Calculated properties

Formula & Space group & Functional & Result \\
\hline
AlGa2In2P5 & I-4m2 & GFN1-xTB (tight binding) & volume of the conventional unit cell 468.9 Å³; number of formula units Z 2 \\
AlBaGeH & P3m1 & r2SCAN+rVV10 & volume of the conventional unit cell 84.92 Å³; number of atoms in the cell 4 \\